Formula  Space group  Case  Theory  Remark  Result
half-Heusler ErAuSn  -  hole carriers  r²SCAN + spin-orbit coupling  The undoped crystal's own electrons and holes change the coefficient by 10 μV/K or more up to 10²⁰ per cm³ at 300 K, up to 10²⁰ at 600 K and up to 10²⁰ at 900 K, and the second set's often at heavier doping and lower temperature too. Those values, of which some even have their sign reversed, hang on the overlap, and on giving electrons and holes the same relaxation time. r2SCAN can close a real gap. In the DFT code and without spin-orbit coupling, HSE06 gives these bands a gap of 0.20 eV  peak relaxation-time-normalized power factor at 300 K 3.6 ×10¹⁰ W/(m K² s); peak relaxation-time-normalized power factor at 600 K 11 ×10¹⁰ W/(m K² s); peak relaxation-time-normalized power factor at 900 K 23 ×10¹⁰ W/(m K² s)
monoclinic Sr$_2$PdHfO$_6$  P2$_1$/c, #14  -  r2SCAN  -  effective electron mass along c* 0.42 mₑ; electron m* (∥ a) 0.62 mₑ; conduction-band effective mass along b 0.64 mₑ
hexagonal SrPt$_3$Ge$_2$  P6/mmm, #191  -  r2SCAN  -  magnitude of e²qQ/h at the Ge site 37.0 MHz; max. NQR freq. (Ge) 6.16 MHz
monoclinic Cu$_2$SiSe$_3$  Cc, #9  H$_\text{i}$, at the defect's most favorable μ limit  r²SCAN with HSE06 band edges  -  defect formation energy at mid-gap 1.38 eV